Simulation summary

Compound	Space group	Functional	Result
Lu$_2$NbO$_5$(OH)	Pc	DFT-r2SCAN	unit cell volume 227.4 Å³; number of atoms in the cell 20
TaMoSe$_2$Te$_2$	P-6m2	PBE+D3(BJ)	cell volume V (Z = 1) 133.8 Å³
Ba3SrAg4Se6	Cm	DFT-r2SCAN	volume of the unit cell 782.2 Å³; number of atoms in the cell 28
ScZr$_2$Si	I-4m2	DFT-PBEsol	volume of the conventional unit cell (Z = 2) 154.1 Å³
B2 nickel monoaluminide	-	RPBE	unit-cell volume (2 atoms) 24.75 Å³
CaHg2	P6/mmm	DFT-r2SCAN	unit cell volume 75.57 Å³; number of atoms in the cell 3; volume per atom 25.19 Å³
Cs$_2$PbSnBr$_6$	Fm-3m	DFT-PBEsol	cell volume (Z = 4) 1573 Å³
InCu2BTe2Se2	#1	DFT-r2SCAN	unit cell volume (8 atoms) 185.0 Å³; volume per atom 23.12 Å³
In$_4$AlN$_4$As	R3m	DFT-r2SCAN	conventional cell volume (hexagonal axes, 30 atoms) 497.1 Å³; volume per atom 16.57 Å³
Zn$_2$SnPbAs$_2$Sb$_2$	C2	DFT-PBEsol	unit-cell volume 458.3 Å³; number of formula units Z 2; volume per atom 28.65 Å³
RbAgCuVS$_4$	Ama2	DFT-r2SCAN	conventional cell volume (32 atoms) 796.5 Å³
MoWPt$_{10}$	C2/m	DFT-HSE06	conventional cell volume 363.2 Å³; number of formula units Z 2
L12 Fe3Ga	Pm-3m	SevenNet-l3i5 (machine-learned potential)	conventional cell volume 48.77 Å³; number of atoms in the cell 4
CdSn2Se2Te	Fmmm	DFT-PBEsol	unit cell volume 637.9 Å³; number of atoms in the cell 24; volume per atom 26.58 Å³
Fe$_2$Pt$_3$	I4/mmm	DFT-r2SCAN	unit cell volume (Z = 2) 141.9 Å³
SnZn$_3$Zr$_4$O$_{12}$	Im-3	DFT-PBEsol	unit cell volume 480.9 Å³; number of formula units Z 2
LaAl4Cm3O12	R32	DFT-r2SCAN	cell volume (hexagonal axes) 639.6 Å³; number of atoms in the cell 60; volume per atom 10.66 Å³
Ho$_2$Al$_3$	Fdd2	DFT-r2SCAN	unit cell volume 881.2 Å³; number of formula units Z 8
RuPtNiAl	F-43m	DFT-HSE06	volume of the unit cell (Z = 4) 213.4 Å³; volume per atom 13.34 Å³
KSnP	P63mc	r²SCAN+rVV10	unit cell volume 174.3 Å³; number of atoms in the cell 6; volume per atom 29.05 Å³
La8Ga7CrO24	P-1	DFT-HSE06	unit cell volume (40 atoms) 472.0 Å³; volume per atom 11.80 Å³
Ti4CSb2N	P-3m1	PET-OMAD-S (machine-learned potential)	unit cell volume (8 atoms) 114.5 Å³
Sr2TiPt7As3	I-4m2	DFT-r2SCAN	volume of the unit cell 487.2 Å³; number of atoms in the cell 26
BaCo$_2$Ga$_5$	Immm	MACE-MPA-0 (machine-learned potential)	unit-cell volume 302.2 Å³; number of formula units Z 2; volume per atom 18.89 Å³
Ba$_2$Ag$_4$In$_5$	Fmmm	DFT-r2SCAN	unit cell volume (44 atoms) 1178 Å³
Ta$_8$Sb	I4/mmm	DFT (LDA)	unit cell volume (18 atoms) 317.3 Å³
KScTi$_2$O$_6$	P4/mmm	DFT-PBE	volume of the conventional unit cell (Z = 1) 115.6 Å³; volume per atom 11.56 Å³
EuYAl$_2$O$_6$	Pmc2$_1$	DFT-r2SCAN	unit cell volume 205.8 Å³; number of formula units Z 2
NaVReO$_6$	F-43m	DFT-PBE	cell volume (Z = 4) 427.0 Å³
Co2PdTe6	P-31m	r²SCAN+rVV10	unit cell volume (Z = 1) 207.9 Å³
Ti$_4$C$_2$PS	P-6m2	SevenNet-l3i5 (machine-learned potential)	conventional cell volume 100.2 Å³; number of atoms in the cell 8; volume per atom 12.52 Å³
CuTe$_2$I	C222$_1$	r²SCAN+D3	volume of the unit cell (Z = 4) 527.2 Å³